{"compound": "PdAuSb", "space_group": "P4/nmm", "method": "r²SCAN+rVV10", "D(EF) [states/eV per atom]": 0.458}
{"compound": "α-SnO", "space_group": "P4/nmm", "method": "RPBE+D3", "D(EF) [states/eV per atom]": 0.027}